First-principles data

1. ZrTiN<sub>2</sub> (space group P4/mmm), N vacancy migration, path: the easiest that leads in all three directions: r2SCAN on a learned potential's paths 3D migration barrier 3.45 eV
2. white tin (Sn), Sn vacancy migration, path: the easiest that leads in all three directions: r2SCAN on a learned potential's paths 3D migration barrier 0.17 eV